r²SCAN with independent particles and HSE06's gap run on Cu2BeSiTe4 in I-42m finished: spread of the absorption onset energy E_onset between polarisations = 0.29 eV, ε_∞ (IPA) = 9.39, theoretical maximum solar cell efficiency for a film 500 nm thick = 21.7 %, linear absorption coefficient at a wavelength of 589 nm = 8.41 per μm
r²SCAN+rVV10 with independent particles and HSE06's gap run on lithium barium niobium oxide Li2BaNb4O8 in P2_1/m, No. 11 finished: spread of the absorption onset energy E_onset between polarisations = 0.28 eV, ε_∞ (IPA) = 7.70, theoretical maximum solar cell efficiency for a film 500 nm thick = 24.2 %, linear absorption coefficient at a wavelength of 589 nm = 5.02 per μm
r²SCAN+rVV10 with independent particles and G0W0's gap run on K2MgGeTe4 in I-42m finished: spread of the absorption onset energy E_onset between polarisations = 0.07 eV, ε_∞ (IPA) = 5.99, theoretical maximum solar cell efficiency for a film 30 nm thick = 2.5 %, linear absorption coefficient at a wavelength of 589 nm = 0.01 per μm